LAK predicts that neighborite (sodium magnesium fluoride) has a volume of the conventional unit cell (Z = 4) of 218.2 Å³ and a volume per atom of 10.91 Å³. r2SCAN gives Cs2NaOs3O12 (R-3m) a unit cell volume (hexagonal axes) of 869.4 Å³, a number of formula units Z of 3 and a volume per atom of 16.10 Å³. PBEsol gives monoclinic Sn₂Si₃ (C2/m) a unit cell volume (20 atoms) of 501.7 Å³. r2SCAN gives hexagonal EuB₂ (P6/mmm) a unit cell volume (Z = 1) of 38.55 Å³ and a volume per atom of 12.85 Å³.